DFT results

Task: estimate the r2SCAN+DMFT on the frontier bands at 600 K, paramagnetic result for Ruddlesden–Popper Sr3V2O7 (space group I4/mmm) (bands: r2scan, kelvin: 600).
Answer: screened local moment along a single axis in paramagnetic frontier-band DMFT 1 μ_B